Simulation summary

Calculations on Al2SbP in P-4m2 with fully quasi-harmonic phonons in HSE06 (with r²SCAN's k-mesh correction) yield an αV/3 (300 K, full QHA, HSE06) of 4.1 ppm/°C.